Simulation summary

r²SCAN gives Al1 Ga1 S4 Zn1 [I-4, no. 82] a cell volume V of 292.9 Å³ and a number of atoms in the cell of 14. PET-MAD-S 1.6 (machine-learned potential) gives alpha-tricadmium tellurate a cell volume V (Z = 2) of 250.9 Å³. r2SCAN+D3 predicts that orthorhombic La-4310 [Cmce, no. 64] has a cell volume V (Z = 4) of 820.1 Å³ and a volume per atom of 12.06 Å³. rVV10 predicts that Ge1 In1 Te1 [R-3m, no. 166] has a cell volume V (hexagonal axes) of 589.1 Å³ and a number of atoms in the cell of 18. r²SCAN gives Na3NpO4(OH)2 [Fdd2] a cell volume V of 1214 Å³ and a number of atoms in the cell of 96. SevenNet-0 (machine-learned potential) gives Cu2 Ga2 Y1 [P4/nmm, no. 129] a cell volume V (10 atoms) of 172.0 Å³ and a volume per atom of 17.20 Å³. r²SCAN predicts that Al24 Ca16 Cr3 Nb1 O64 [I-4, no. 82] has a cell volume V (216 atoms) of 3210 Å³. HSE06+D3 predicts that Sc2H2ClBr3 [P3m1] has a cell volume V (8 atoms) of 152.8 Å³. r²SCAN gives ZnScTlSSe3 [P1] a cell volume V of 191.6 Å³, a number of atoms in the cell of 7 and a volume per atom of 27.37 Å³. GGA-PBEsol predicts that Cl6 Cs2 Sb1 [I4_1/amd, no. 141] has a cell volume V (72 atoms) of 2206 Å³. PET-OMat-S (machine-learned potential) gives Fe1 Mn1 Ni6 [P4/mmm, no. 123] a cell volume V (8 atoms) of 89.22 Å³. GGA-PBEsol predicts that Ga1 Hf1 Mg1 Rh1 [F-43m, no. 216] has a cell volume V (Z = 4) of 262.8 Å³ and a volume per atom of 16.43 Å³. GGA-PBEsol predicts that TaTi3C4 [Cmmm] has a cell volume V (16 atoms) of 162.9 Å³. HSE gives Nb1 P1 Zr1 [I4/mmm, no. 139] a cell volume V of 204.7 Å³, a number of formula units Z of 4 and a volume per atom of 17.06 Å³. r²SCAN predicts that As4 La1 Ni6 [P-6m2, no. 187] has a cell volume V of 156.0 Å³, a number of formula units Z of 1 and a volume per atom of 14.18 Å³. r²SCAN predicts that Ir4 Li1 Th1 [F-43m, no. 216] has a cell volume V (24 atoms) of 420.7 Å³.